First-principles data

| crystal | symmetry | system | theory | remark | result |
|---|---|---|---|---|---|
| C10H6B2N4F4 | C2/m | - | r²SCAN+rVV10 | - | mean electron mass 4.00 electron masses |
| Rb$_{2}$AgRhH$_{6}$ | #164 | - | PET-OMAD-S (machine-learned potential) | - | lowest optical phonon at the zone centre (negative if imaginary) 20.42 cm⁻¹ |
| LiCl$_{5}$ | #8 | - | r²SCAN+rVV10 | - | density 2.09 g/cm³ |
| alumotantite (AlTaO$_{4}$) | - | - | r2SCAN | - | nearest neighbours (Al–O) 1.88 Å; nearest neighbours (Ta–O) 1.91 Å |
| C$_{2}$H$_{6}$KN$_{4}$O$_{4}$P(110) | #43 | terminated by H over O, N, C (out of CH$_{2}$), 2 H (out of CH$_{2}$), H, ON, OH$_{2}$, 2 N and O | r²SCAN+rVV10 | - | surface energy 0.35 J/m² |
| alpha-Co$_{2}$P$_{2}$O$_{7}$ | - | T = 600 K | r²SCAN+U | - | lattice thermal conductivity (a) 2.4 W/(m K); lattice thermal conductivity (b) 2.1 W/(m K); lattice thermal conductivity (c) 2.3 W/(m K) |
| P213 PtAl(110) on Pnma SrZrO3(001) | - | - | r²SCAN+rVV10 with HSE06 band edges | this method failed a lab check: a barrier's change between two metals on one substrate | electron barrier 0.915 eV; hole barrier 4.39 eV |
| Y$_{2}$Rh$_{3}$PtGa$_{4}$ | #115 | - | r2SCAN | - | resistivity times mean free path along worst axis 24.7 ×10⁻¹⁶ Ω m² |
| FeScO2Cl2 | Pmm2 | - | r²SCAN+U+rVV10 | - | energy above hull 29 meV/atom; density 3.24 g/cm³ |
| HgZn$_{3}$Te$_{2}$S$_{2}$ | #8 | - | HSE06 | - | density 5.782 g/cm³; mean distance to the nearest neighbour 2.498 Å; lattice constant a 15.47 Å; lattice constant b 4.156 Å; lattice constant c 7.222 Å; β of the conventional cell 117.6 ° |
| Ba2CePtO6 | Fm-3m | - | r2SCAN | - | mean on site force constant (Ba) 78 N/m; mean on site force constant (Ce) 344 N/m; mean on site force constant (Pt) 649 N/m; mean on site force constant (O) 169 N/m |
| PbB$_{2}$SnO$_{6}$ | #148 | +3% uniaxial strain parallel to [0001] | HSE06 | - | calculated band gap 4.98 eV |
| Zr2Rh4Pt2B | I4/mmm | - | r2SCAN | - | bulk modulus 239 GPa |
| USiO$_{4}$ | #141 | - | r²SCAN+U | - | field gradient Vzz (Si) -1.79 ×10²¹ V/m²; field gradient's asymmetry (Si) 0.02; field gradient Vzz (O) 5.08 ×10²¹ V/m²; field gradient's asymmetry (O) 0.28; quadrupole coupling size (O) 3.14 MHz; highest NQR line (O) 0.928 MHz |
| CoSb$_{2}$S$_{2}$O$_{4}$F$_{12}$ | #2 | - | r²SCAN+U+rVV10 | - | shear modulus 7.6 GPa; Young's modulus 20.0 GPa; Poisson ratio 0.31; density 3.57 g/cm³; hydrostatic bulk modulus 15.8 GPa; universal anisotropy index 2.1 |
| Pd4Pt4Al | I4/mmm | - | r2SCAN | - | plasma frequency 5.75 eV; rms Fermi velocity 4.10 ×10⁵ m/s; resistivity times mean free path 7.33 ×10⁻¹⁶ Ω m²; lowest plasma frequency 5.69 eV; highest plasma frequency 5.86 eV; resistivity times mean free path along best axis 7.21 ×10⁻¹⁶ Ω m² |
| antifluorite K$_{2}$Te | - | - | r2SCAN | - | electronic permittivity 3.24 |
| LiI2Br | P1 | - | r²SCAN+rVV10 shifted to the HSE06 gap | - | refractive index at long wavelengths 2.45; electronic permittivity 6.02; refractive index at 589 nm 2.92; birefringence at long wavelengths 1.267; birefringence at 589 nm 1.978; onset of direct absorption at 1 per μm 2.42 eV |
| Ni12Be7 | R-3 | - | r2SCAN | - | volume 9.4 Å³ per atom |
| Fr$_{2}$NaMnH$_{6}$ | #164 | - | r2SCAN | - | sizes of spin moments (with spin-orbit coupling, Mn) 1.60 μB |
| Zn$_{4}$Sn$_{3}$GeN$_{8}$ | #1 | at 5 GPa | HSE06 | - | lattice constant a 5.337 Å; lattice constant b 5.696 Å; lattice constant c 6.602 Å; density 6.639 g/cm³; mean distance to the nearest neighbour 1.968 Å; shortest distance from Ge to its first shell of neighbours 1.853 Å |
| double perovskite Ba$_{2}$HoRuO$_{6}$ | - | T = 600 K | r2SCAN | - | frequency below which heat is carried (50%) 78 cm-1; frequency below which heat is carried (90%) 201 cm-1 |
| Cs$_{2}$MgH$_{4}$ | #62 | - | r2SCAN | - | electron density of states mass 1.4 m_e; effective density of conduction states at 300 K 4.3e+19 per cm³; distance to the next conduction band 0.00 eV; hole mass 2.8 m_e; hole density of states mass 7.6 m_e; effective density of valence states at 300 K 5.3e+20 per cm³ |
| wurtzite BAs | #186 | - | r2SCAN | - | strongest Raman line 690 cm-1; strongest Raman line percent of area 50; strongest Raman line efficiency 1200 ×10⁻⁹ per cm per sr; total Raman efficiency 2400 ×10⁻⁹ per cm per sr; mean electronic permittivity 9.15 |